According to PET-OMAD-S (machine-learned potential), MgCu2O4 (magnesium copper oxide) (Pmna) has a lowest optical phonon frequency at Γ (imaginary shown as negative) of -162.7 cm^-1. According to PET-OMat-S (machine-learned potential), MgHg2ZnTe4 (magnesium mercury zinc telluride) (P-4m2) has a lowest optical phonon frequency at Γ (imaginary shown as negative) of 23.79 cm^-1. At the r2SCAN+rVV10 level, Ba2LaInS5 (barium lanthanum indium sulfide) (Cmc21) (T = 300 K) shows a cubic force at classical thermal amplitudes (% of harmonic) of 21, a 100 × τ_4ph⁻¹/τ_total⁻¹ for heat-carrying modes of 10 and a percentage of lattice thermal conductivity from wave-like tunnelling of 12. At the r2SCAN+rVV10 level, ML MoS2 contacted by Sn(101) shows a W_ad (unrelaxed) of 0.405 J/m^2, a vertical distance between the monolayer and the surface of 3.134 Å, a work function Φ of the contact of 4.128 eV and a ΔE_vac on adding the sheet of 0.455 eV. According to r2SCAN+SOC, a substitutional Zr impurity at the Ca site in CaPd2Sb (calcium palladium antimonide) (Pnma) (1/8 substitution) has a DOS within ~0.4 eV of E_F of 0.322 states/eV per atom. According to r2SCAN+rVV10, HgSe (P63/m) has a solar absorptance of an opaque sample of 75 %, a fraction of daylight transmitted by a 10-nm-thick film of 63 %, a width of the energy range where the principal components of Re ε differ in sign of 0.00 eV and a mean imaginary part of the interband dielectric function from 800 to 2500 nm of 2.1. According to r2SCAN+U, ZnMn(CO3)2 (R-3) (at 600 K) has a wavenumber below which vibrational modes carry 50% of the heat current of 91 cm^-1 and a wavenumber below which vibrational modes carry 90% of the heat current of 248 cm^-1. At the r2SCAN+rVV10 level, Y2Cl3 (yttrium chloride) (C2/m) (T = 600 K) shows a v_median of heat carriers along the axis of smallest κ of 1.5 km/s and a median lifetime of the phonons responsible for heat conduction along the hardest heat-flow direction of 7.1 ps. At the HSE06 hybrid DFT level, a defect pair of a substitutional Hf impurity at the In site and a substitutional W impurity at the In site in InGaZnO4 (indium gallium zinc oxide) (P2/m) (ordered alloy structure) shows a total magnetization for charge state q = +3 of 1 μ_B and a total magnetization for charge state q = +2 of 2 μ_B. At the r2SCAN meta-GGA level, the Ho-Ti-Al compound HoTi2Al (Pbcm) shows a volume per atom of 20 Å³ per atom. At the r2SCAN meta-GGA level, Ag2AuZn7 (Cm) shows a Fermi-level DOS including spin-orbit effects of 0.25 per eV per atom. At the r2SCAN meta-GGA level, BaLa2ZnO5 (I4/mcm) shows a ΔE_hull of 0.0 meV atom⁻¹, an atomization energy per atom of 5.91 eV/atom and a density ρ of 6.74 g/cm3. According to HSE06 hybrid DFT, the (20-1) surface plane of Ag2In2SeS3 (C2) (outermost layer Ag, subsurface S, from the bulk band edges) has a valence band maximum below the vacuum level of 6.2 eV. According to r2SCAN+rVV10, RbNbS3 (Cmc21) has an electron effective mass along [100] of 0.66 m₀, a m_e*[001] of 0.76 m₀ and an electron effective mass along the b axis of 4.1 m₀. At the HSE06 hybrid DFT level, the Y-Ti-Pd compound YTiPd6 (Pmm2) shows a DOS within ~0.2 eV of E_F of 0.285 states/eV per atom. At the r2SCAN + SOC level, electrons as charge carriers in SmB3O6 (C2/c) shows a (S²σ/τ)_max at T = 300 K of 19 ×10¹⁰ W/(m K² s), a (S²σ/τ)_max at T = 600 K of 31 ×10¹⁰ W/(m K² s) and a (S²σ/τ)_max at T = 900 K of 37 ×10¹⁰ W/(m K² s).